Q: What does r2SCAN+U give for triclinic F6 Mn1 Nb1 [P1̄]?
A: The stiffness matrix element C45 is 0.1 GPa, the stiffness matrix element C46 is 0.2 GPa and the stiffness matrix element C56 is -15.9 GPa.

Task: estimate the r2SCAN result for Mg2RhAu4 [I4/mmm].
Answer: stiffness matrix element C11 224 GPa, stiffness matrix element C12 68.7 GPa, stiffness matrix element C13 91.9 GPa, stiffness matrix element C33 150 GPa, stiffness matrix element C44 59.2 GPa and stiffness matrix element C66 33.1 GPa

Task: estimate the r2SCAN result for Rh2NiGa [P4/mmm].
Answer: stiffness matrix element C11 356 GPa, stiffness matrix element C12 127 GPa, stiffness matrix element C13 174 GPa, stiffness matrix element C33 310 GPa, stiffness matrix element C44 126 GPa and stiffness matrix element C66 63.1 GPa

Task: estimate the r2SCAN result for Nb3Fe8Ir [P3m1].
Answer: stiffness matrix element C11 313 GPa, stiffness matrix element C12 126 GPa, stiffness matrix element C13 102 GPa, stiffness matrix element C33 292 GPa, stiffness matrix element C44 69.2 GPa and stiffness matrix element C14 -5.3 GPa